Calculated properties

Calculations on the rhodium gallium germanide Rh2GaGe2 in P-3m1 with r2SCAN yield an average vacancy-set energy of 0.92 eV.
With r2SCAN, we obtain for ZrRh2Cu intermetallic in P4/mmm an average vacancy-set energy of 2.03 eV.
Calculations on MnAl3 intermetallic in P-3m1 with r2SCAN yield an average vacancy-set energy of 1.15 eV.
With r2SCAN, we obtain for ThSi2-type YSi2 an average vacancy-set energy of 0.09 eV.